Simulation summary

Calculations on Ge3Si5 (R3m) (ε_[0001] = -0.8%, uniaxial) with PET-OMAD-S (machine-learned potential) yield an E_strain of 0.612 meV atom⁻¹ and a uniaxial stress (tension positive) of -1.150 GPa.
With PBEsol, we obtain for an atomically thin sheet of Sn2GeSe6 (strained +1% along both in-plane axes) an E_strain of 1.904 meV atom⁻¹ and a mean in-plane stress (σxx + σyy)/2 (negative in compression) of 0.830 N/m.